compound	space group	method	result
Sc9Hf2Zr	Immm	BEEF-vdW	conventional cell volume (24 atoms) 565.0 Å³
ScIn₂AlN₄	R-3m	vdW-DF-cx	volume of the conventional unit cell (hexagonal axes) 274.1 Å³; number of formula units Z 3; volume per atom 11.42 Å³